Computed values

MACE-MPA-0 (machine-learned potential) predicts that Hf2SiN (No. 194) (remark: without LO-TO splitting) has a top zone-centre optical mode of 325 1/cm.
r2SCAN gives KNaOsO4 (No. 82) (remark: without LO-TO splitting) a top zone-centre optical mode of 900 1/cm.
PBEsol predicts that BiSbSeTe2 (No. 5) (remark: without LO-TO splitting) has a top zone-centre optical mode of 177 1/cm.
WC predicts that PdSnTe2 (No. 166) (remark: without LO-TO splitting) has a top zone-centre optical mode of 141 1/cm.
LDA predicts that SrCoNi2 (No. 166) (remark: without LO-TO splitting) has a top zone-centre optical mode of 297 1/cm.
r2SCAN+U gives Ba4SrMn2O9 (No. 150) (remark: without LO-TO splitting) a top zone-centre optical mode of 619 1/cm.
PBEsol predicts that YInGe2O7 (No. 5) (ε_biax = +2% in the (001) plane) (remark: without LO-TO splitting) has a top zone-centre optical mode of 862 1/cm.
PBEsol gives ZrMnCoGe (No. 216) (remark: without LO-TO splitting) a top zone-centre optical mode of 247 1/cm.
MACE-MPA-0 (machine-learned potential) gives V3In (Pm-3n) (at 6 GPa) (remark: without LO-TO splitting) a top zone-centre optical mode of 209 1/cm.
r2SCAN+U predicts that WO2F (C2/c) (remark: without LO-TO splitting) has a top zone-centre optical mode of 937 1/cm.
PET-OMAD-S (machine-learned potential) gives Cd3Sn3Se5Te (C2/m) (remark: without LO-TO splitting) a top zone-centre optical mode of 149 1/cm.
HSE06 predicts that Na2LiTaS4 (No. 111) (remark: without LO-TO splitting) has a top zone-centre optical mode of 444 1/cm.
r2SCAN+rVV10 gives CH6N2 (No. 14) (remark: without LO-TO splitting) a top zone-centre optical mode of 3496 1/cm.
PBEsol predicts that Sc3Cd2In (P4/mmm) (remark: without LO-TO splitting) has a top zone-centre optical mode of 201 1/cm.
rVV10 predicts that C6H3I2NSe3 (No. 2) (remark: without LO-TO splitting) has a top zone-centre optical mode of 3108 1/cm.
r2SCAN+U gives Ba2YWO6 (No. 84) (remark: without LO-TO splitting) a top zone-centre optical mode of 813 1/cm.